DFT results

Within r²SCANh, FeB-type LaSi is found to have a net spin moment of 0.24 μ_B/atom.
Within r²SCANh, BeCdSi2P4 in I-4, tetragonal is found to have a net spin moment of 0.00 μ_B/atom.
U3Al2Si3 in I4cm, tetragonal was studied in r2SCAN meta-GGA, where its net spin moment equals 0.00 μ_B/atom.
Within r²SCAN+U, Ti4O3F9 in C2, monoclinic is found to have a net spin moment of 0.06 μ_B/atom.